Simulation summary

DFT-HSE06 predicts that WLa3O7 [#62] has an electronic contribution to the dielectric constant of 4.83, a lowest zone-center optical phonon frequency of 52 cm^-1 and a highest Γ-point phonon frequency including LO–TO splitting of 765 cm^-1. DFT-r2SCAN predicts that α-NiS has an energy relative to the most stable decomposition products of -24 meV atom⁻¹.